With r2SCAN0, we obtain for monoclinic B2Ba2HgO6 in C2/m a volume of the conventional unit cell of 305.4 Å³ and a number of atoms in the cell of 22.

Calculations on orthorhombic LaMnSi2 in Cmcm with r²SCAN yield a volume of the unit cell (Z = 4) of 314.1 Å³ and a volume per atom of 19.63 Å³.

With PET-MAD-S 1.6 (machine-learned potential), we obtain for cubic F6K2Sn in Fm-3m a unit cell volume of 592.4 Å³, a number of atoms in the cell of 36 and a volume per atom of 16.45 Å³.

With PET-OMat-S (machine-learned potential), we obtain for NaRu3Si2 in P6/mmm a volume of the conventional unit cell of 97.06 Å³ and a number of atoms in the cell of 6.

Calculations on NaLi3Cl4 in Cmmm with HSEsol yield a unit cell volume of 281.1 Å³ and a number of atoms in the cell of 16.

Calculations on tetragonal AlInZr2 in P4/mmm with HSE yield a conventional cell volume of 82.09 Å³ and a number of formula units Z of 1.

With GGA-PBE, we obtain for trigonal Cd3SeTe2 in P-3m1 a unit-cell volume (Z = 1) of 162.6 Å³ and a volume per atom of 27.10 Å³.

With GGA-PBE, we obtain for RuCo in R-3m (remark: not the ground state) a conventional cell volume (hexagonal axes) of 74.36 Å³ and a number of atoms in the cell of 6.

With SCAN+rVV10, we obtain for AuInI4 in I-4 a unit cell volume of 465.9 Å³ and a number of atoms in the cell of 12.

Calculations on hexagonal HfO3Zr2 in P-62m with r²SCAN yield a cell volume V of 76.62 Å³ and a number of atoms in the cell of 6.

Calculations on rhombohedral I2IrTh2 in R-3m with r2SCAN+rVV10 yield a volume of the unit cell (hexagonal axes, 15 atoms) of 504.5 Å³ and a volume per atom of 33.63 Å³.

Calculations on tetragonal B2CoFe4Si in I4/mcm with GGA-PBE yield a cell volume of 306.2 Å³, a number of atoms in the cell of 32 and a volume per atom of 9.570 Å³.

With DFT-LDA, we obtain for GeSnC2 in R3m a cell volume V (hexagonal axes, 12 atoms) of 161.3 Å³.

With PW91, we obtain for wurtzite AlN a unit-cell volume of 42.48 Å³ and a number of atoms in the cell of 4.

Calculations on cubic CrOs in Pm-3m with r²SCAN yield a conventional cell volume of 26.90 Å³ and a number of atoms in the cell of 2.

With r²SCAN, we obtain for hexagonal AuEuSi in P-6m2 a cell volume (Z = 4) of 275.6 Å³.